First-principles data

Mg6Si2N (Fm-3m) by DFT (r2SCAN) → per-atom electron population of the occupied Si(3p) states 4.2, mean energy of the filled silicon 3p states measured from the Fermi level -2.11 eV, per-atom electron population of the occupied N(2p) states 5.1, mean energy of the filled nitrogen 2p states measured from the Fermi level -3.72 eV
In2O5P (P-1), C_O center, Wyckoff position 2i (0.21, 0.18, 0.71) by r2SCAN with HSE06 band edges → charge-state transition level (1-/2-) referenced to the VBM 2.34 eV, charge-state transition level (1-/2-) under the CBM 1.00 eV